## Ga5PSb4 (R3m), on the lattice of In5PSb4
PET-OMat-S (machine-learned potential) results
lowest optical-branch frequency at the BZ center (negative for an imaginary mode): 32.22 cm-1

## Nb$_3$As (Pm-3n, No. 223)
GGA-PBEsol results
lowest optical-branch frequency at the BZ center (negative for an imaginary mode): 141.7 cm-1
electron-phonon coupling constant λ: 0.373
electron mean free path at 300 K: 5.402 nm

## LiNCO (Cmcm)
r2SCAN+D3(BJ) results
lowest optical-branch frequency at the BZ center (negative for an imaginary mode): 80.99 cm-1

## ScGeSbTe$_4$ (R3m, No. 160)
LDA results
lowest optical-branch frequency at the BZ center (negative for an imaginary mode): 39.47 cm-1

## Al$_2$PNbO$_8$ (Cmmm, No. 65)
r2SCAN+D3(BJ) results
lowest optical-branch frequency at the BZ center (negative for an imaginary mode): -192.8 cm-1
mean electronic dielectric constant ε$_∞$: 4.291
mean long-wavelength refractive index: 2.071

## Zn$_2$SnS$_4$ (I-4, No. 82)
LDA results
lowest optical-branch frequency at the BZ center (negative for an imaginary mode): 93.93 cm-1

## LaNiRuGe2 (I-4m2)
MACE-MPA-0 (machine-learned potential) results
lowest optical-branch frequency at the BZ center (negative for an imaginary mode): 78.22 cm-1

## NbMo (C2/m, No. 12)
HSEsol results
lowest optical-branch frequency at the BZ center (negative for an imaginary mode): 190.9 cm-1

## TaNbCu3Ag3 (P4mm, no. 99)
GGA-PBEsol results
lowest optical-branch frequency at the BZ center (negative for an imaginary mode): 33.35 cm-1

## Mg$_3$STe$_2$ (P-3m1, No. 164), (10-10) biaxial strain, ε = +2%
r²SCAN results
lowest optical-branch frequency at the BZ center (negative for an imaginary mode): 43.52 cm-1

## MgZnCd5Te7 (Cm), at 2 GPa
GGA-PBEsol results
lowest optical-branch frequency at the BZ center (negative for an imaginary mode): 21.46 cm-1

## TaNb$_3$AsBi$_3$ (Pmm2, No. 25)
MACE-MPA-0 (machine-learned potential) results
lowest optical-branch frequency at the BZ center (negative for an imaginary mode): 30.25 cm-1

## Ag$_4$In$_3$GaO$_8$ (P-3m1, No. 164)
GGA-PBEsol results
lowest optical-branch frequency at the BZ center (negative for an imaginary mode): 16.99 cm-1
isotropic average of the lattice thermal conductivity tensor at 300 K: 9.866 W/mK
lattice thermal conductivity perpendicular to the c axis at 300 K: 8.578 W/mK
κ$_L$,c(300 K): 12.44 W/mK
mean phonon thermal conductivity κ$_{ph}$ at 300 K, excluding phonon-isotope scattering: 9.915 W/mK

## Zr$_2$As (I4/mmm, No. 139), ε_[001] = -2%, uniaxial
GGA-PBEsol results
lowest optical-branch frequency at the BZ center (negative for an imaginary mode): 97.95 cm-1

## YScO$_3$ (Imma, No. 74)
optB88-vdW results
lowest optical-branch frequency at the BZ center (negative for an imaginary mode): -101.0 cm-1

## TaMo$_4$ (I4/m, No. 87), (001) biaxial strain, ε = +3.6%
HSE results
lowest optical-branch frequency at the BZ center (negative for an imaginary mode): 143.8 cm-1